Calculated properties

Zr3Ru4Ga in C2/m by PET-MAD-S 1.6 (machine-learned potential) => cell volume (16 atoms) 262.2 Å³
TbYAs2 in P4/mmm by r²SCAN+rVV10 => cell volume 98.00 Å³, number of formula units Z 1
HfGe<sub>7</sub>N<sub>8</sub>O<sub>4</sub> in Imm2 by PBEsol => cell volume 547.1 Å³, number of formula units Z 2
La<sub>2</sub>OSe<sub>2</sub> in Pnma by r²SCAN+rVV10 => cell volume 502.8 Å³, number of formula units Z 4
In<sub>2</sub>Fe<sub>4</sub>NaSbO<sub>12</sub> in Pmma by r²SCANh => cell volume 462.8 Å³, number of atoms in the cell 40
CaHo2MgSe4 in I4/mmm by r²SCAN => cell volume (16 atoms) 371.8 Å³
Sc2Co3Ge in P63/mmc by r²SCAN => cell volume (Z = 2) 172.8 Å³
Ti<sub>36</sub>Si<sub>17</sub>BiN<sub>18</sub> in P-6m2 by r²SCAN => cell volume 892.1 Å³, number of formula units Z 1
Cu<sub>5</sub>Hf<sub>3</sub> in P4/mmm by r²SCAN => cell volume (Z = 1) 122.5 Å³, volume per atom 15.31 Å³
CoIr2NiAl4 in I4mm by SevenNet-l3i5 (machine-learned potential) (remark: doubtful: it relaxed to a cell whose proportions differ from the given one's by over 8%) => cell volume (Z = 2) 207.8 Å³, volume per atom 12.99 Å³
Ti<sub>8</sub>TaZrHf<sub>2</sub> in C2/m by HSE12s => cell volume (Z = 2) 448.1 Å³
ordered TiNiGe<sub>0.5</sub>Si<sub>0.5</sub> in Pmc2<sub>1</sub> by PBEsol => cell volume 157.7 Å³, number of atoms in the cell 12
Zn<sub>2</sub>PH in P-6m2 by PBEsol => cell volume (4 atoms) 63.20 Å³
AlSc<sub>3</sub>N<sub>4</sub> in Cmmm by PBEsol => cell volume 168.5 Å³, number of formula units Z 2, volume per atom 10.53 Å³
AgAlSnS4 in I-4 by r²SCAN => cell volume 338.5 Å³, number of formula units Z 2
tin in P4<sub>3</sub>2<sub>1</sub>2 by PBE => cell volume (12 atoms) 377.6 Å³
TiSnS3Se in P3m1 by r²SCAN+D3(BJ) => cell volume 131.4 Å³, number of formula units Z 1
Cu<sub>2</sub>MnTeO<sub>6</sub> in R3 by PBEsol => cell volume (hexagonal axes) 309.0 Å³, number of atoms in the cell 30, volume per atom 10.30 Å³
AgNaGe<sub>2</sub>H<sub>6</sub> in Pm by LDA => cell volume (10 atoms) 127.1 Å³, volume per atom 12.71 Å³
NiCu3 in Pm-3m by PBEsol => cell volume (4 atoms) 43.98 Å³
WTi<sub>4</sub>Hf in Cmmm by PBEsol => cell volume 207.9 Å³, number of atoms in the cell 12, volume per atom 17.33 Å³
PuU<sub>2</sub>Tl<sub>3</sub>Te<sub>6</sub> in C2/m by r²SCAN+rVV10 => cell volume 851.5 Å³, number of atoms in the cell 24, volume per atom 35.48 Å³
ReRuO<sub>4</sub> in I4<sub>1</sub>md by r²SCAN => cell volume 256.8 Å³, number of formula units Z 4, volume per atom 10.70 Å³
manganese distannide in I4/mmm by MS-B86bl (remark: not the ground state) => cell volume 132.9 Å³, number of atoms in the cell 6